Computed values

r2SCAN+rVV10 run on V₃C₂ [Cmcm, No. 63] finished: conventional cell volume = 192.9 Å³, number of formula units Z = 4
PET-OMat-S+D3(BJ) (machine-learned potential) run on lanthanum lutetium oxide (LaLuO₃) [R-3, No. 148] finished: unit cell volume (hexagonal axes, 30 atoms) = 457.2 Å³
r2SCAN run on Cs₃Ga₈Pb [I-4m2, No. 119] finished: volume of the conventional unit cell = 687.8 Å³, number of atoms in the cell = 24
r2SCAN run on BaSr2MoSe6 [P1] finished: volume of the unit cell = 1169 Å³, number of formula units Z = 4
r2SCAN+rVV10 run on Sr₂ZrSnO₆ [P4mm, No. 99] finished: unit cell volume = 137.3 Å³, number of atoms in the cell = 10, volume per atom = 13.73 Å³
r2SCAN run on Ti₃C [Immm, No. 71] finished: unit cell volume (8 atoms) = 116.8 Å³
optB86b-vdW run on La₅IrSe₄ [I4/mmm, No. 139] finished: conventional cell volume (20 atoms) = 553.8 Å³
r2SCAN run on ζ-Nb₄C₃ finished: unit-cell volume (hexagonal axes, Z = 3) = 262.3 Å³